First-principles data

Task: estimate the r2SCAN result for CaRh₃ZnSi (space group P6̄m2).
Answer: bulk modulus B 144 GPa

Q: What does r2SCAN give for Sc3Hf2NbN6 (space group C2/m)?
A: The bulk modulus B is 251 GPa.

Q: What does r2SCAN+rVV10 give for Ga₂Te₃ (space group I4₁md)?
A: The bulk modulus B is 22 GPa.

Task: estimate the SevenNet-0 (machine-learned potential) result for NbSn₂ (space group Fddd) (lattice fixed to that of WSn₂).
Answer: bulk modulus B 96 GPa

Q: What does SevenNet-l3i5+D3(BJ) (machine-learned potential) give for In₂Ga₄SeS₅ (space group Cm)?
A: The bulk modulus B is 36 GPa.

Task: estimate the r2SCAN+rVV10 result for Ba₈Au₃Zn (space group R3̄m).
Answer: bulk modulus B 12 GPa

Q: What does r2SCAN give for Y2AuZn (space group P4/mmm)?
A: The bulk modulus B is 78 GPa.

Q: What does r2SCAN+U give for AgTiF₆ (space group C2)?
A: The bulk modulus B is 13 GPa.

Task: estimate the r2SCAN result for Y₃MoC₃ (space group Cmcm).
Answer: bulk modulus B 122 GPa

Q: What does HSE06 give for VCo₃Ga₂ (space group P4/mmm)?
A: The bulk modulus B is 222 GPa.

Q: What does PBEsol give for MgTiPdIn (space group F4̄3m)?
A: The bulk modulus B is 107 GPa.

Q: What does r2SCAN give for Sc₅Rh₄Ag (space group P4/mmm)?
A: The bulk modulus B is 130 GPa.